DFT results

According to revPBE0, AlIn3N4 (Pm, monoclinic) has a conventional cell volume of 113.7 Å³, a number of formula units Z of 1 and a volume per atom of 14.21 Å³.
According to r2SCAN meta-GGA, Pb2Cd2Rb3Cs (Pm, monoclinic) has a conventional cell volume (8 atoms) of 355.1 Å³.
At the r2SCAN+rVV10 level, NpIn2CsBr6 (R3, rhombohedral) shows a conventional cell volume (hexagonal axes) of 1162 Å³, a number of formula units Z of 3 and a volume per atom of 38.72 Å³.
At the GGA-PBE level, Hg2PbS2Se (P3m1, trigonal) shows a conventional cell volume of 187.6 Å³ and a number of formula units Z of 1.
According to r2SCAN meta-GGA, Cr3Si4 (I4/mmm, tetragonal) has a conventional cell volume (14 atoms) of 162.3 Å³.
According to r2SCAN+U+rVV10, Na2PbVBr6 (R3) has a conventional cell volume (hexagonal axes, 30 atoms) of 875.7 Å³ and a volume per atom of 29.19 Å³.
According to GGA-PBEsol, AlCu (Pm, monoclinic) has a conventional cell volume of 105.7 Å³ and a number of atoms in the cell of 8.
At the r2SCAN meta-GGA level, Zn4La (Cmcm, orthorhombic) shows a conventional cell volume of 387.0 Å³ and a number of atoms in the cell of 20.
According to r2SCAN meta-GGA, GeB4O7 (P-1, triclinic) has a conventional cell volume (Z = 2) of 319.9 Å³.
At the r2SCAN meta-GGA level, Sn2ZnBa2 (C2/m, monoclinic) shows a conventional cell volume (20 atoms) of 696.0 Å³.
At the PET-MAD-S 1.6 (machine-learned potential) level, PbHg4Se5 (Imm2) shows a conventional cell volume of 630.7 Å³ and a number of formula units Z of 2.
According to rVV10, SrTlFCl2 (P21/m, monoclinic) has a conventional cell volume (10 atoms) of 278.1 Å³ and a volume per atom of 27.81 Å³.